Simulation summary

FeSnPb (space group Ima2, no. 46) by HSE06 (remark: doubtful) -> unit-cell volume 262.8 Å³, number of formula units Z 4, volume per atom 21.90 Å³
VTa₂NbC₄ (space group Cmmm, no. 65) by HSE06 -> unit-cell volume 168.0 Å³, number of formula units Z 2
La2PtAs2 (space group P63/mmc) by r2SCAN+rVV10 -> unit-cell volume (10 atoms) 251.4 Å³, volume per atom 25.14 Å³
AlBP₂ (space group Pmn2₁, no. 31) by LDA -> unit-cell volume 122.4 Å³, number of formula units Z 2, volume per atom 15.30 Å³
rhombohedral CaUO₄ by r2SCAN -> unit-cell volume (hexagonal axes) 229.0 Å³, number of atoms in the cell 18
Na₂MnTiS₄ (space group P2/m, no. 10) by r2SCAN -> unit-cell volume (Z = 1) 150.2 Å³
Ni₃AuSn₂Bi (space group P1, no. 1) by HISS -> unit-cell volume 122.9 Å³, number of atoms in the cell 7
Ca₂YO₃ (space group Immm, no. 71) by r2SCAN -> unit-cell volume (Z = 2) 164.3 Å³, volume per atom 13.69 Å³
LiCl (space group I4/mmm, no. 139) by LDA -> unit-cell volume 148.3 Å³, number of atoms in the cell 8
LiAg₂Al (space group Fm3̄m, no. 225) by PBE -> unit-cell volume (Z = 4) 253.9 Å³
MnIr (space group P4/mmm, no. 123) by PBEsol -> unit-cell volume (Z = 1) 25.68 Å³
ReFe (space group Pmma, no. 51) by PBEsol -> unit-cell volume 48.75 Å³, number of formula units Z 2, volume per atom 12.19 Å³
SnSi7 (space group Fmm2) by PET-MAD-S 1.6 (machine-learned potential) -> unit-cell volume 695.9 Å³, number of atoms in the cell 32, volume per atom 21.75 Å³
Ti2WNi (space group Fm-3m) by r2SCAN -> unit-cell volume (Z = 4) 232.2 Å³
Zr₃Cu₂In (space group P4/mmm, no. 123) by PET-MAD-S 1.6 (machine-learned potential) -> unit-cell volume 112.1 Å³, number of atoms in the cell 6
Pt5Al2Si (space group Pbam) by r2SCAN -> unit-cell volume 232.2 Å³, number of atoms in the cell 16, volume per atom 14.51 Å³
GeSb2Se4 (space group R-3m) by rev-vdW-DF2 -> unit-cell volume (hexagonal axes, 21 atoms) 514.9 Å³, volume per atom 24.52 Å³
RaHBr (space group P6̄m2, no. 187) by r2SCAN -> unit-cell volume (Z = 1) 86.70 Å³
NaMgHCl₂ (space group P2/m, no. 10) by SevenNet-0+D3(BJ) (machine-learned potential) -> unit-cell volume (Z = 1) 87.06 Å³
β-Sn₃N₄ by PET-OMAD-S (machine-learned potential) -> unit-cell volume 232.3 Å³, number of formula units Z 2
Sc4IrPt2Zn (space group R-3m) by PBEsol -> unit-cell volume (hexagonal axes) 411.9 Å³, number of atoms in the cell 24
Pt3Au2Cu (space group P-3m1) by OFR2 -> unit-cell volume 91.27 Å³, number of formula units Z 1
Mg₃Au₆In (space group P2₁/m, no. 11) by r2SCAN -> unit-cell volume (20 atoms) 358.8 Å³
Ba₂S₃ (space group I4₁md, no. 109) by HSE06 -> unit-cell volume (20 atoms) 582.4 Å³